- Heusler Rh$_2$CuSn: r2SCAN unit cell volume (Z = 4) 233.0 Å³